Task: estimate the r2SCAN+rVV10 with HSE06 band edges result for substitutional terbium on the silver site in InMg2AgSe4 (Cm, monoclinic) (remark: further charges may be stable).
Answer: number of unpaired spins in the +2 charge state (4f electrons not counted) 0.00 and number of unpaired spins in the +1 charge state (4f electrons not counted) 1

Task: estimate the r2SCAN with HSE06 band edges result for strontium on the samarium site in double perovskite SmSr2SbO6.
Answer: number of unpaired spins in the +1 charge state (4f electrons not counted) 0.00, number of unpaired spins in the 0 charge state (4f electrons not counted) 1 and number of unpaired spins in the -1 charge state (4f electrons not counted) 0.00

Task: estimate the r2SCAN+rVV10 with HSE06 band edges result for substitutional zirconium on the terbium site in AlTbSr2Se5 (Cmc2_1, orthorhombic) (remark: further charges may be stable).
Answer: number of unpaired spins in the +1 charge state (4f electrons not counted) 0.00 and number of unpaired spins in the 0 charge state (4f electrons not counted) 1

Q: What does r2SCAN with HSE06 band edges give for substitutional praseodymium on the barium site in BaMo4O16P2 (I-42m, tetragonal) (remark: further charges may be stable)?
A: The number of unpaired spins in the +1 charge state (4f electrons not counted) is 0.00 and the number of unpaired spins in the 0 charge state (4f electrons not counted) is 1.

Task: estimate the r2SCAN with HSE06 band edges result for substitutional neodymium on the titanium site in Ti2O9P2 (P-1, triclinic) (crystallographic site 2i, (x, y, z) = (0.28, 0.77, 0.15)) (remark: further charges may be stable).
Answer: number of unpaired spins in the 0 charge state (4f electrons not counted) 1 and number of unpaired spins in the -1 charge state (4f electrons not counted) 0.00